Computed values

## Co2ZnGa4Ge (C2/m)
r2SCAN results
average energy of the filled Co d states: -2.36 eV